Computed values

O₅TiW [#62]; r²SCANh; volume of the unit cell (28 atoms) 465.1 Å³; volume per atom 16.61 Å³
Ca₄Fe₃H₂₂Mg₄ [#215]; r2SCAN; volume of the unit cell (Z = 1) 292.1 Å³
AgLi₄Lu [#191]; SOGGA; volume of the unit cell (6 atoms) 111.4 Å³
Cs₂F₈Zn₃ [#65]; r2SCAN; volume of the unit cell (Z = 2) 372.3 Å³
Ge2Si [Fm-3m]; PBE; volume of the unit cell 240.7 Å³; number of atoms in the cell 12
Au₃GaLa₂ [#25]; HSE06; volume of the unit cell (6 atoms) 144.1 Å³; volume per atom 24.02 Å³
antiperovskite NSbSr₃; SCAN; volume of the unit cell (5 atoms) 139.6 Å³; volume per atom 27.92 Å³
bcc iridium; PBE; volume of the unit cell 30.23 Å³; number of atoms in the cell 2
Co₇Hf [#187]; HSE06 (remark: doubtful: it relaxed to a cell whose proportions differ from the given one's by over 8%); volume of the unit cell 102.9 Å³; number of formula units Z 1; volume per atom 12.86 Å³
AgCu₂O₄P [#112]; r²SCAN+rVV10; volume of the unit cell 189.6 Å³; number of formula units Z 2
GaIn₃N₇Sc₃ [#160]; PET-OMat-S (machine-learned potential); volume of the unit cell (hexagonal axes, 42 atoms) 500.9 Å³
gadolinium orthoarsenate [#63]; PBE; volume of the unit cell 374.6 Å³; number of formula units Z 4
GeLaN₂O₂Y [#156]; LAK; volume of the unit cell 123.0 Å³; number of atoms in the cell 7
ClIO₄Rb₂ [#12]; MACE-MPA-0 (machine-learned potential); volume of the unit cell 733.1 Å³; number of formula units Z 4
orthorhombic tin(II) sulfide [#62]; r²SCAN+rVV10; volume of the unit cell (8 atoms) 196.5 Å³
Ba₃MoO₇Tc [#63]; r2SCAN; volume of the unit cell (Z = 4) 702.2 Å³
Li₂N₂O₃S₃ [#5]; LDA; volume of the unit cell 251.3 Å³; number of atoms in the cell 20
ScRhIn2 [I4/mmm]; r2SCAN; volume of the unit cell (Z = 4) 314.9 Å³; volume per atom 19.68 Å³
HfTi₂Zn [#139]; PBEsol; volume of the unit cell (8 atoms) 134.7 Å³; volume per atom 16.83 Å³
C15H10BrClO3 [P-1]; r²SCAN+rVV10; volume of the unit cell (60 atoms) 662.4 Å³
MgFeC2 [P63/mmc]; r2SCAN; volume of the unit cell (8 atoms) 82.40 Å³
sulphuric acid [#14]; r²SCAN+rVV10; volume of the unit cell (Z = 4) 275.2 Å³
cubic boron nitride; non-SCC DFTB+LJ (tight binding); volume of the unit cell 53.21 Å³; number of atoms in the cell 8
Y5ScP2As3Sb [Cm]; PBEsol; volume of the unit cell (24 atoms) 560.2 Å³; volume per atom 23.34 Å³